formula	symmetry	case	theory	remark	result
Au3NbTe2Se2	No. 35	electrons	r²SCAN with spin–orbit coupling	The undoped crystal's own electrons and holes change the coefficient by 10 μV/K or more up to 10¹⁸ per cm³ at 900 K, and the second set's often at heavier doping and lower temperature too. Those values hang on the gap, and on giving electrons and holes the same relaxation time. r2SCAN usually makes a gap too narrow. HSE06 gives these bands a gap of 1.46 eV	maximum PF/τ at 300 K 15 ×10¹⁰ W/(m K² s); maximum PF/τ at 600 K 23 ×10¹⁰ W/(m K² s); maximum PF/τ at 900 K 26 ×10¹⁰ W/(m K² s)
MgMn2O8	P-3m1	sheet, 1 layer	r²SCAN+rVV10	-	surface ionization potential 8.7 eV
Sr2NiRhGa4	No. 38	-	r2SCAN	-	electronic density of states at the Fermi level N(EF) 0.46 per eV per atom
HfTiPt2Se8	No. 5	sheet, 1-layer-thick film	PBEsol	doubtful: it includes the strain energy of another functional's geometry	formation energy per atom -0.7 eV per atom